{"formula": "As4 Ga3 In2 Sb1", "sg": "#8", "xc": "LC-ωPBE", "unit cell volume (20 atoms) [Å³]": 492.8}
{"formula": "Al6 Au2 Pt1", "sg": "#71", "xc": "r2SCAN", "unit cell volume [Å³]": 320.6, "number of atoms in the cell": 18}
{"formula": "N3 Ti2 Zr1", "sg": "#12", "xc": "PBEsol", "unit cell volume [Å³]": 245.0, "number of formula units Z": 4, "volume per atom [Å³]": 10.21}
{"formula": "Ga1 H3 O6 W1", "sg": "#173", "xc": "r2SCAN+rVV10", "unit cell volume (22 atoms) [Å³]": 233.4}
{"formula": "KCrTe2", "sg": "P-3m1", "xc": "PBE", "unit-cell volume (4 atoms) [Å³]": 119.8}
{"formula": "monoclinic lutetium oxyfluoride", "xc": "PBEsol", "unit cell volume (12 atoms) [Å³]": 158.2}
{"formula": "Ge4 Si1 Sn3", "sg": "#38", "xc": "PBEsol", "unit cell volume [Å³]": 428.2, "number of formula units Z": 2}
{"formula": "Al1 N2 Y1", "sg": "#141", "xc": "r2SCAN", "unit cell volume (16 atoms) [Å³]": 189.7, "volume per atom [Å³]": 11.86}